Computed values

Crystal; Symmetry; System; Method; Result
InAl4P5; I-4; -; r2SCAN+rVV10, quasi-harmonic to first order; "r2SCAN-calculated average linear thermal expansivity at room temperature 3.5 ×10⁻⁶ K⁻¹; average linear thermal expansion coefficient from 300 to 1000 K calculated with r2SCAN 4.5 ×10⁻⁶ K⁻¹; mode-averaged Grüneisen parameter at room temperature calculated with the r²SCAN functional 0.56; r2SCAN thermal pressure coefficient at room temperature 0.90 MPa/K"
Ba2CaO2Cl2; I4/mmm; -; DFT-r2SCAN; "energy above the convex hull 29 meV atom⁻¹; atomization energy per atom 5.05 eV/atom; density ρ 4.38 g/cm³"
MgWPd6; P4/mmm; -; DFT-r2SCAN; "shear modulus 92.0 GPa; Young's modulus 238 GPa; Poisson's ratio ν 0.29; density ρ 11.8 g/cm³; bulk modulus 190 GPa; universal elastic anisotropy (AU) 0.55"
tetragonal CoPO₄; I4̄; -; r2SCAN+U; electron eff. mass (ab plane) 6.4 m_e
monoclinic Na₃NiAsO₇C; P2₁/m; -; r2SCAN+U; enthalpy of formation -1.80 eV/atom
C18H17F3N2; P-1; -; r2SCAN+SOC; "SOC-induced valence-band spin splitting 0.00 meV; valence-band spin-splitting constant 0.00 eV Å; spin splitting of the conduction band 0.00 meV; conduction-band spin-splitting constant α 0.00 eV Å"
Si₂N₂O(110) on a 4H SiC(112̄0) substrate; -; -; r2SCAN+rVV10 with HSE06 band edges; "valence-band edge of Si₂N₂O above that of SiC -1.95 eV; conduction-band edge of Si₂N₂O above that of SiC 1.56 eV"
SmCu4Al8; I4/mmm; -; DFT-r2SCAN; density of states at the Fermi energy 0.24 per eV per atom
orthorhombic EuSeO₃Cl; Pnma; 151Eu Mössbauer spectrum; DFT-r2SCAN; isomer shift (IS) at the Eu site relative to EuF₃ 1.1 mm/s
Rb2SrCu3F12; C2/m; -; DFT-HSE06; calculated spin-resolved band gap (one channel) 2.23 eV
YTi2; Cmcm; -; DFT-r2SCAN; "fractional change in magnetic moment per fractional change in volume 3.62; bulk modulus 62.7 GPa"
Nb2Te; P4/nmm; -; r2SCAN+rVV10; "interband ε2 at 3 eV 16; interband ε2 at 5 eV 12"
hexagonal lanthanum palladium phosphide LaPdP; P6̄m2; -; DFT-r2SCAN; "EFG tensor eigenvalue Vzz for La -3.92 ×10²¹ V/m²; ηQ(La) 0.00; absolute value of eQV_zz/h at the lanthanum nucleus 19.5 MHz; position of the highest-frequency peak in the lanthanum NQR spectrum 4.18 MHz; EFG tensor eigenvalue Vzz for P -4.02 ×10²¹ V/m²; ηQ(P) 0.00"
tetragonal intermetallic TaCoMo; P4̄m2; 2:2 superlattice; DFT-r2SCAN; "N(E) within ~0.4 eV of EF 1.076 states/eV per atom; G_VRH 69.85 GPa; E_Hill 191.6 GPa; Poisson's ratio νH in the Hill approximation 0.372; polycrystalline longitudinal elastic wave velocity vl 5.202 km s⁻¹; aggregate shear-wave velocity VS 2.351 km s⁻¹"
Zn₂SnO₄(010) [spinel (110)]/rhombohedral GeTe(112̄0) interface; -; -; r2SCAN+rVV10; "work of separation W_sep 1.40 J/m²; minimum interfacial distance 1.91 angstrom; interface dipole -0.50 eV"
α-As2Te3; C2/m; -1% biaxial strain in the (001) plane; rVV10; softest optical mode frequency at q = 0 (negative if unstable) 37.66 1/cm
tetragonal lutetium bismuth oxide LuBiO₄; I4₁/a; -; DFT-r2SCAN; bulk modulus 143 GPa
trigonal lithium cadmium scandium chloride LiCdScCl₆; P3̄1c; -; r2SCAN shifted to the HSE06 gap; "direct absorption onset at α = 1 μm⁻¹ 5.24 eV; calculated absorption edge offset above Eg 0.03 eV; direct absorption onset at α = 10 μm⁻¹ 5.34 eV; linear absorption coefficient (direct transitions, 589 nm) 0.00 per μm; ideal solar conversion efficiency of a 0.5 micron thick PV cell without phonon-assisted absorption 0.0 %"
ZnRuSbO6; P42nm; -; r2SCAN shifted to the HSE06 gap; "calculated absorption edge offset above Eg 0.20 eV; direct absorption onset at α = 10 μm⁻¹ 2.56 eV; linear absorption coefficient (direct transitions, 589 nm) 2.2 per μm; ideal solar conversion efficiency of a 0.5 micron thick PV cell without phonon-assisted absorption 19.2 %"
rhombohedral intermetallic MnCo₂Al₄; R3̄m; -; DFT-r2SCAN; density of states at the Fermi energy 0.33 per eV per atom
Rb3Cu2NiBr8; P21/m; -; DFT-HSE06; calculated spin-resolved band gap (one channel) 2.55 eV
trigonal ordered Rb₀.₅K₀.₅AgTe(112̄0); P3̄m1; 9.5 Å slab; DFT-HSE06; surface energy per unit area 0.30 J/m²
C4H4Cl2; P-1; -; DD-RSH-CAM; calculated band gap Eg 5.44 eV
orthorhombic Nb₆HfC₂N₅; Imm2; -; DFT-HSE06; volume per atom 10.9 Å³ per atom